We ran GGA-PBEsol on parkerite-type Pd₃Bi₂Se₂ and found that its volume of the unit cell is 597.5 Å³ and its number of formula units Z is 4.
When K2LiHgF6 (space group Fm-3m) is calculated with SevenNet-0 (machine-learned potential), the volume of the unit cell (40 atoms) is 611.2 Å³.
We ran r²SCAN on La₂ScO₂ (space group I4/mmm, No. 139) and found that its volume of the unit cell is 278.0 Å³, its number of formula units Z is 2 and its volume per atom is 27.80 Å³.
When In6Al2P5As3 (space group Cm) is calculated with HSE, the volume of the unit cell is 807.1 Å³ and the number of formula units Z is 2.
When AgInHf₂O₆ (space group P4/mmm, No. 123) is calculated with GGA-PBE, the volume of the unit cell (10 atoms) is 135.9 Å³ and the volume per atom is 13.59 Å³.
When LiRhIn4 (space group I4/mcm) is calculated with r²SCAN+rVV10, the volume of the unit cell (Z = 4) is 489.4 Å³.
We ran GGA-PBEsol on GeSiO₄ (space group Imm2, No. 44) and found that its volume of the unit cell (24 atoms) is 455.9 Å³ and its volume per atom is 18.99 Å³.
When Sb₅Ga₃N₄As₄ (space group R3m, No. 160) is calculated with GGA-PBEsol, the volume of the unit cell (hexagonal axes) is 1045 Å³ and the number of formula units Z is 3.
When LaAuSO₂ (space group P2₁, No. 4) is calculated with MACE-MPA-0 (machine-learned potential), the volume of the unit cell (Z = 2) is 201.2 Å³.
When strontium carbonate (SrCO₃) (space group C2/m, No. 12) is calculated with HSE, the volume of the unit cell is 273.6 Å³, the number of formula units Z is 4 and the volume per atom is 13.68 Å³.
We ran EAM (force field) on Co₂Ag₃Ni₃ (space group Amm2, No. 38) and found that its volume of the unit cell (16 atoms) is 218.1 Å³.
When Ti₂MoAl₃ (space group Cmmm, No. 65) is calculated with r²SCAN, the volume of the unit cell (12 atoms) is 187.3 Å³.